SCAN0 gives ordered Mo$_{0.25}$W$_{0.75}$O$_{3}$ (Pm) a calculated band gap of 3.55 eV. hybrid DFT (HSE06) gives Hf$_{2}$Sr$_{3}$O$_{7}$ (Ccce) a calculated band gap of 5.69 eV. hybrid DFT (HSE06) predicts that CdI2-type TiCl2 (P-3m1) has a calculated band gap of 2.67 eV. DFT (r2SCAN) gives Ga$_{6}$Ru$_{5}$Ni (Immm) a calculated band gap of 0.00 eV. DFT (r2SCAN) gives LiAl5S8 (F-43m) a calculated band gap of 2.64 eV. DFT (r2SCAN) predicts that Al$_{4}$Pd$_{2}$HfSc (Amm2) has a calculated band gap of 0.00 eV. As measured, InP (phase not stated) has a band gap of 1.4 eV (at 0 or 4 K). DFT (r2SCAN) gives InP (P4$_{2}$/mnm) a calculated band gap of 1.18 eV. DFT (r2SCAN) gives MnRh12Pt3 (P4/mmm) a calculated band gap of 0.00 eV. PBEsol+SOC predicts that Lu5In (P4/mmm) has a calculated band gap of 0.00 eV. PBE0 predicts that Zr$_{7}$Sr$_{2}$O$_{16}$ (R-3) has a calculated band gap of 6.50 eV. hybrid DFT (HSE06) gives AuGeSiP$_{3}$ (Cm) a calculated band gap of 0.00 eV. PBEsol+DMFT gives La2Ni2SnSiAs2 (P4mm) (+1% biaxial strain in the (001) plane) a calculated band gap of 0.00 eV. MN15 predicts that TaTiScO$_{6}$ (P-31c) has a calculated band gap of 6.55 eV. hybrid DFT (HSE06) predicts that CsNp(SO4)2 (P21/c) has a calculated band gap of 4.10 eV. an optimally tuned hybrid with spin-orbit coupling gives half-Heusler RuTaSb a calculated band gap of 0.89 eV. GW (G0W0 from r2SCAN) predicts that TaKB$_{2}$O$_{6}$ (Pmn2$_{1}$) has a calculated band gap of 6.38 eV. optB86b-vdW predicts that Fe7Pd (I4/mmm) has a calculated band gap of 0.00 eV. hybrid DFT (HSE06) gives Rb2GeI2Cl2 (I4/mmm) a calculated band gap of 2.08 eV. DFT (r2SCAN) predicts that Fe$_{3}$Cr (Pm-3n) has a calculated band gap of 0.00 eV. hybrid DFT (HSE06) gives ordered AgTe$_{0.5}$Se$_{0.5}$S (Cmc2$_{1}$) a calculated band gap of 1.87 eV. hybrid DFT (HSE06) gives V$_{2}$CaO$_{6}$ (Pmn2$_{1}$) a calculated band gap of 3.96 eV. hybrid DFT (HSE06) gives CrMn$_{2}$Te$_{6}$ (C2/m) a calculated band gap of 0.00 eV. GW (G0W0 from r2SCAN) gives Zn$_{3}$SSe$_{2}$ (Cc) a calculated band gap of 2.87 eV. GW (G0W0 from r2SCAN) predicts that SnCdNa$_{2}$S$_{4}$ (I-4) has a calculated band gap of 3.60 eV.